DFT results

1. rhombohedral LaAlO₃: HSE06 E_form -3.50 eV/atom [observed: formation enthalpy -1801.6 kJ/mol (perovskite, 298 K)]
2. BaYCu₁₁O₈ in P222₁, no. 17: r2SCAN+U E_form -1.17 eV/atom